First-principles data

Formula; Symmetry; Functional; Result
AuPdY2; Amm2, #38; DFT (r2SCAN); "avg. Bader charge (Y) 1.69 e; avg. Bader charge (Pd) -1.62 e; avg. Bader charge (Au) -1.77 e"
CsGeSbTe3; P21/m, #11; r2SCAN+rVV10; "avg. Bader charge (Cs) 0.77 e; avg. Bader charge (Ge) 0.32 e; avg. Bader charge (Sb) 0.72 e; avg. Bader charge (Te) -0.60 e"
AlGa4Mn; I4/mcm, #140; DFT (r2SCAN); "avg. Bader charge (Mn) -0.50 e; avg. Bader charge (Ga) -0.18 e; avg. Bader charge (Al) 1.21 e"
Ca2Ge7Ni12; P-6, #174; DFT (r2SCAN); "avg. Bader charge (Ca) 1.37 e; avg. Bader charge (Ni) -0.15 e; avg. Bader charge (Ge) -0.13 e"
B2C5Dy5; P4/ncc, #130; DFT (r2SCAN); "avg. Bader charge (Dy) 1.73 e; avg. Bader charge (B) 1.52 e; avg. Bader charge (C) -2.33 e"
Au4Mg5Pt; P4/mmm, #123; DFT (r2SCAN); "avg. Bader charge (Mg) 1.62 e; avg. Bader charge (Pt) -1.83 e; avg. Bader charge (Au) -1.57 e"
CuGa2Ru; P4/mmm, #123; DFT (r2SCAN); "avg. Bader charge (Ru) -0.66 e; avg. Bader charge (Cu) -0.11 e; avg. Bader charge (Ga) 0.38 e"
MnO12P4; P21, #4; r2SCAN+U; "avg. Bader charge (Mn) 2.15 e; avg. Bader charge (P) 3.87 e; avg. Bader charge (O) -1.47 e"